First-principles data

Q: What does DFT (r2SCAN) give for Ba2CePoO6 (space group R-3)?
A: The ΔE_hull is 0.0 meV atom⁻¹, the energy of cohesion is 5.43 eV atom⁻¹, the density is 7.00 g/cm3 and the formation energy E_f calculated with spin–orbit coupling (SOC) is -2.631 eV atom⁻¹.

Q: What does DFT (r2SCAN) give for monoclinic Li2SnO3 (space group C2/c)?
A: The ΔE_hull is 0.0 meV atom⁻¹, the energy of cohesion is 4.55 eV atom⁻¹, the density is 5.03 g/cm3 and the formation energy E_f calculated with spin–orbit coupling (SOC) is -2.053 eV atom⁻¹.
As measured, it has a density of 4.98 g/cm³ (β, single crystal, X-ray density, X-ray diffraction).

Q: What does DFT (r2SCAN) give for barium magnesium fluoride (Ba2Mg3F10) (space group C2/m)?
A: The ΔE_hull is 0.0 meV atom⁻¹, the energy of cohesion is 5.19 eV atom⁻¹ and the density is 4.51 g/cm3.

Q: What does DFT (r2SCAN) give for Ho3PON4 (space group I4/mcm) (remark: 4f levels left out)?
A: The ΔE_hull is 0.0 meV atom⁻¹ and the density is 9.49 g/cm3.

Task: estimate the DFT (r2SCAN) result for kononovite (NaMg(SO4)F).
Answer: ΔE_hull 0.0 meV atom⁻¹, energy of cohesion 4.64 eV atom⁻¹ and density 2.95 g/cm3

Q: What does r2SCAN+rVV10 give for NH4ScF4 (space group Pnma)?
A: The ΔE_hull is 0.0 meV atom⁻¹, the energy of cohesion is 4.50 eV atom⁻¹ and the density is 2.23 g/cm3.

Task: estimate the DFT (r2SCAN) result for K3SbBr2F6 (space group C2/m).
Answer: ΔE_hull 61 meV atom⁻¹, energy of cohesion 3.54 eV atom⁻¹, density 2.83 g/cm3 and formation energy E_f calculated with spin–orbit coupling (SOC) -2.448 eV atom⁻¹

Task: estimate the r2SCAN+U result for V6O7F5 (space group P1).
Answer: ΔE_hull 27 meV atom⁻¹ and density 4.39 g/cm3

Task: estimate the DFT (r2SCAN) result for barium yttrium silver sulfide (BaYAgS3) (space group Cmcm).
Answer: ΔE_hull 0.0 meV atom⁻¹, energy of cohesion 4.89 eV atom⁻¹ and density 4.87 g/cm3

Task: estimate the r2SCAN+rVV10 result for rubidium dysprosium thulium telluride (Rb3DyTm2Te6) (space group C2/m) (remark: 4f levels left out).
Answer: ΔE_hull 0.0 meV atom⁻¹ and density 5.84 g/cm3

Task: estimate the DFT (r2SCAN) result for Na2TiSb2S6 (space group C2/m).
Answer: ΔE_hull 35 meV atom⁻¹, energy of cohesion 3.66 eV atom⁻¹, density 3.48 g/cm3 and formation energy E_f calculated with spin–orbit coupling (SOC) -0.955 eV atom⁻¹

Task: estimate the r2SCAN+U result for zinc chromium plutonium oxide (ZnCrPuO6) (space group P-31c).
Answer: ΔE_hull 251 meV atom⁻¹ and density 7.41 g/cm3